{"formula": "Zr9O10", "sg": "C2", "xc": "the RPA on the rivals' mixture (on r2SCAN's orbitals)", "E_RPA(compound) − E_RPA(competing phases) [meV per atom]": 38}